DFT results

With DFT (r2SCAN), we obtain for CY2 (P63/mmc) a volume of the unit cell (Z = 2) of 140.1 Å³.
With DFT-PBEsol, we obtain for Ba3O9SnTi2 (P-3m1) a volume of the unit cell (15 atoms) of 194.8 Å³ and a volume per atom of 12.99 Å³.